Computed values

1. CaLaPd4In2 (P-6m2): r²SCAN computed band-gap energy 0.00 eV
2. NaLuPo2 (R-3m), +2.4% uniaxial strain along [11-20], other dimensions held: DD-PBE0 computed band-gap energy 1.73 eV